DFT results

At the r²SCAN level, kyanite-type Al2GeO5 shows an elastic constant C24 of -3.7 GPa, an elastic constant C25 of -1.6 GPa, an elastic constant C26 of -5.0 GPa, an elastic constant C34 of -1.3 GPa, an elastic constant C35 of -17.4 GPa and an elastic constant C36 of -1.1 GPa.